1. Rb2TiSe3 (space group No. 63): r2SCAN+rVV10 energy above the ground-state hull 0.0 meV/atom, cohesive energy 3.91 eV per atom, density 4.01 g cm⁻³
2. KBePO4 (space group No. 33): DFT (r2SCAN) energy above the ground-state hull 0.0 meV/atom, cohesive energy 5.47 eV per atom, density 2.72 g cm⁻³
3. KMoCl5 (space group C2/c): r2SCAN+U+rVV10 energy above the ground-state hull 85 meV/atom, density 2.66 g cm⁻³
4. KAs (space group No. 19): r2SCAN+rVV10 energy above the ground-state hull 0.0 meV/atom, cohesive energy 2.58 eV per atom, density 3.11 g cm⁻³